Calculated properties

compound; space group; case; theory; remark; result; measured
Au1 Rb1 Te1; No. 194; -; r2SCAN+rVV10; -; "volumetric mass density 6.92 g/cc; E_hull (compound itself excluded from the hull) -48 meV per atom; atomization energy per atom 3.12 eV per atom; N(EF) 0.02 per eV per atom"; -
cubic BAs; No. 216; H–vacancy complex (H_i–v_B); DFT (r2SCAN); -; "(−/0) thermodynamic transition level above the valence band edge 0.38 eV; (2−/−) thermodynamic transition level above the valence band edge 0.86 eV"; -
Ag1 Br6 Fr2 La1; No. 225; neutral native La interstitial (La_i), 40-atom cell; DFT (PBEsol); doubtful: the moment doesn't fit the electron count, so bands are partly filled on this k-mesh; "total spin magnetic moment of the cell 2 μ_B; largest on-site spin moment 0.544 μ_B"; -
inverse Heusler Mn2RuSn; -; -1.5% biaxial strain in the (111) plane, other dimensions held; DFT (r2SCAN); -; net spin moment 2.00 μB per atom; -
KB5O6(OH)4·2H2O; Aea2; -; r2SCAN+rVV10; -; "E_hull 6 meV per atom; atomization energy per atom 5.19 eV per atom; volumetric mass density 1.82 g/cc"; density = 1.74 g/cm³ (santite)
tetragonal BaCN2; -; -; DFT (r2SCAN); -; ΔEf -0.94 eV per atom; BaCN2 (phase not stated): formation enthalpy = -63.6 kcal/mol (298 K)
As1 Cu1 S1 Si1; No. 160; -; DFT (r2SCAN); -; mean atomic volume 19.0 A^3/atom; -
O6 V2 Zn1; No. 38; -; DFT (PBEsol); -; ΔEf -2.11 eV per atom; -
beta-AgAlO2; -; O-site F (F_O), site 4a at 0.12 0.17 0.44; r2SCAN with HSE06 band edges; -; "(0/+) thermodynamic transition level above the valence band edge 2.32 eV; (0/+) thermodynamic transition level below the conduction band edge 0.07 eV"; -
Cu3 S3 Ta1 Te1; No. 160; -; DFT (r2SCAN); -; "Cu RMS displacement per axis at 298 K 0.119 Å; Ta RMS displacement per axis at 298 K 0.078 Å; Te RMS displacement per axis at 298 K 0.099 Å; S RMS displacement per axis at 298 K 0.098 Å"; -
Li2AuCd2; C2/m; -; DFT (r2SCAN); -; "CIELAB lightness L* 92; a* value -4; b* 9; chroma in the CIE L*a*b* colour space 10"; -
Ba1 O6 Pd1 W1; No. 149; -; DFT (r2SCAN); -; "maximum TSM electromechanical coupling k² 2.0 %; largest effective transverse piezoelectric coefficient of a clamped film 0.52 C/m²; maximum piezoelectric energy-harvesting figure of merit (FOM) 1.8 GPa"; -
film of YRh2(110) on YFeO3(100); -; -; r2SCAN+rVV10; -; "d_min (film–substrate) 2.21 Å; interfacial dipole energy -0.05 eV"; -
Ge1 Na2 Zn1; No. 63; electrons as charge carriers; r2SCAN+SOC; The undoped crystal's own electrons and holes change the coefficient by 10 μV/K or more up to 10²⁰ per cm³ at 300 K, up to 10²⁰ at 600 K and up to 10²⁰ at 900 K, and the second set's often at heavier doping and lower temperature too. Those values hang on the overlap, and on giving electrons and holes the same relaxation time. r2SCAN can close a real gap. HSE06 gives these bands no gap; "maximum PF/τ at 300 K 7.9 ×10¹⁰ W/(m K² s); maximum PF/τ at 600 K 23 ×10¹⁰ W/(m K² s); maximum PF/τ at 900 K 37 ×10¹⁰ W/(m K² s)"; -
Ca1 Cu2 Eu2 O6; No. 15; -; r2SCAN+U; -; "per-atom electron population of the occupied Eu(5d) states 1.2; europium 5d band centre (filled states only, Fermi level at zero) -3.40 eV; per-atom electron population of the occupied Eu(4f) states 6.3; europium 4f band centre (filled states only, Fermi level at zero) -1.20 eV; per-atom electron population of the occupied Cu(3d) states 9.2; copper 3d band centre (filled states only, Fermi level at zero) -3.99 eV"; -
Ag2 F5 Pd1; No. 71; -; hybrid DFT (HSE06); -; computed bandgap energy 2.41 eV; -